Task: estimate the r²SCAN with HSE06 band edges result for a missing yttrium atom in YMoB₄ (Pbam) (remark: further charges may be stable).
Answer: transition level above valence band (-2/-3) 0.49 eV and transition level below conduction band (-2/-3) 0.03 eV

Q: What does DFT-HSE06 give for the (111) surface of Ba2MgTeO6 (Fm-3m) (ending in half a plane of Mg over BaO3, from the bulk band edges)?
A: The surface ionization energy is 5.06 eV.

Task: estimate the r²SCAN+D3(BJ) result for a 2D sheet of PtV₂Se₆ (C2/m) (1L nanosheet).
Answer: cleavage energy 0.47 J/m²

Task: estimate the r²SCAN+U result for ZnNiPdO₄ (Imma).
Answer: bulk over shear modulus 2.86, longitudinal sound speed 6.31 km/s, transverse sound speed 3.08 km/s, mean sound speed 3.46 km/s, Debye temperature 466 K and minimum lattice thermal conductivity 1.4 W/(m K)